Y2NiGa10 (I4/mmm) by DFT-r2SCAN => wavelength (dip in reflectance) 410 nm, reflectance (dip in reflectance) 60 %
Ca₂LaZn₃ (Cmmm) by DFT-r2SCAN => wavelength (dip in reflectance) 600 nm, reflectance (dip in reflectance) 60 %
CaRh2Ga2B (P4/mmm) by DFT-r2SCAN => wavelength (dip in reflectance) 540 nm, reflectance (dip in reflectance) 38 %
KV3Sb5 (P6/mmm) by r2SCAN+rVV10 => wavelength (dip in reflectance) 480 nm, reflectance (dip in reflectance) 39 %
Sc₆PdSi₂ (P6̄2m) by DFT-r2SCAN => wavelength (dip in reflectance) 620 nm, reflectance (dip in reflectance) 40 %
Sc₄GeAs₂P (P2/m) by DFT-r2SCAN => wavelength (dip in reflectance) 620 nm, reflectance (dip in reflectance) 36 %
AuZnGe (F4̄3m) by DFT-r2SCAN => wavelength (dip in reflectance) 570 nm, reflectance (dip in reflectance) 46 %
Sc₅TiNi₆ (Immm) by DFT-r2SCAN => wavelength (dip in reflectance) 530 nm, reflectance (dip in reflectance) 34 %
TiPtCuZn (F4̄3m) by DFT-r2SCAN => wavelength (dip in reflectance) 410 nm, reflectance (dip in reflectance) 35 %
molybdenum mononitride (Pm3̄m) by DFT-r2SCAN => wavelength (dip in reflectance) 520 nm, reflectance (dip in reflectance) 48 %
CaRh₄Ge₂ (P4₂/mnm) by DFT-r2SCAN => wavelength (dip in reflectance) 670 nm, reflectance (dip in reflectance) 57 %
SrPtZnGe₂ (I4̄m2) by DFT-r2SCAN => wavelength (dip in reflectance) 720 nm, reflectance (dip in reflectance) 32 %